1. L12 Rh$_3$Ti: r²SCAN reflectivity (450 nm) 73 %, reflectivity (550 nm) 65 %, reflectivity (633 nm) 66 %, reflectivity (650 nm) 67 %
2. AgMg$_5$ in R32: r²SCAN reflectivity (450 nm) 88 %, reflectivity (550 nm) 88 %, reflectivity (633 nm) 87 %, reflectivity (650 nm) 87 %
3. CrMn$_2$Ti in Fm-3m: r²SCAN reflectivity (450 nm) 46 %, reflectivity (550 nm) 50 %, reflectivity (633 nm) 62 %, reflectivity (650 nm) 61 %
4. Ca2Pd5Cu2Ge in P4/mbm: r²SCAN reflectivity (450 nm) 53 %, reflectivity (550 nm) 54 %, reflectivity (633 nm) 57 %, reflectivity (650 nm) 57 %
5. Co$_2$Ti$_3$W in P4/mmm: r²SCAN reflectivity (450 nm) 54 %, reflectivity (550 nm) 53 %, reflectivity (633 nm) 52 %, reflectivity (650 nm) 52 %
6. BaCu$_4$Ge$_2$ in Cmmm: r²SCAN reflectivity (450 nm) 48 %, reflectivity (550 nm) 53 %, reflectivity (633 nm) 49 %, reflectivity (650 nm) 49 %
7. LaZn$_2$Zr in P4/mmm: r²SCAN reflectivity (450 nm) 61 %, reflectivity (550 nm) 53 %, reflectivity (633 nm) 53 %, reflectivity (650 nm) 53 %
8. Ba$_2$RhZn in R3m: r²SCAN+rVV10 reflectivity (450 nm) 49 %, reflectivity (550 nm) 44 %, reflectivity (633 nm) 44 %, reflectivity (650 nm) 44 %
9. La3Pd4Si4 in Immm: r²SCAN reflectivity (450 nm) 39 %, reflectivity (550 nm) 37 %, reflectivity (633 nm) 45 %, reflectivity (650 nm) 48 %
10. Co$_5$TaV$_2$ in I4/mmm: r²SCAN reflectivity (450 nm) 54 %, reflectivity (550 nm) 54 %, reflectivity (633 nm) 56 %, reflectivity (650 nm) 57 %
11. CrMn$_3$Te$_4$ in P-3m1: r²SCAN reflectivity (450 nm) 39 %, reflectivity (550 nm) 37 %, reflectivity (633 nm) 37 %, reflectivity (650 nm) 37 %
12. AlC$_2$CuV$_4$ in P-6m2: r²SCAN reflectivity (450 nm) 49 %, reflectivity (550 nm) 48 %, reflectivity (633 nm) 52 %, reflectivity (650 nm) 55 %